Computed values

| Compound | Space group | Functional | Result |
|---|---|---|---|
| PdInF$_{6}$ | #2 | SevenNet-0 (machine-learned potential) | unit-cell volume (8 atoms) 115.7 Å³ |
| Ga$_{2}$TeS | #123 | rSCAN | unit-cell volume 87.42 Å³; number of formula units Z 1 |